Calculated properties

## FeCrF6 (Imma)
r2SCAN+U results
cell volume V: 541.8 Å³
number of formula units Z: 4
volume per atom: 16.93 Å³

## zinc antimonide (ZnSb$_{2}$) (Pa$\bar{3}$)
optB88-vdW results
cell volume V: 308.5 Å³
number of formula units Z: 4

## Co-Pd-Ni compound Co$_{3}$PdNi$_{6}$ (P2$_{1}$/m)
r2SCAN results
cell volume V (20 atoms): 221.3 Å³
volume per atom: 11.06 Å³

## AuCN (R3m)
r2SCAN+D3(BJ)-ATM results
cell volume V (hexagonal axes, 9 atoms): 166.5 Å³

## yttrium cobalt silicide (Y$_{2}$CoSi) (P6$_{3}$/mmc)
r2SCAN results
cell volume V: 190.6 Å³
number of formula units Z: 2

## hafnium tantalum selenide (HfTa$_{2}$Se$_{6}$) (C2/m)
r2SCAN+D3(BJ) results
cell volume V: 412.8 Å³
number of formula units Z: 2
volume per atom: 22.93 Å³

## BaSrZrTiO$_{6}$ (P4mm)
PBEsol results
cell volume V: 132.7 Å³
number of atoms in the cell: 10

## Sr-Pt-Al compound Sr$_{2}$Pt$_{2}$Al$_{3}$ (C2/m)
PET-OMat-S (machine-learned potential) results
cell volume V (14 atoms): 313.7 Å³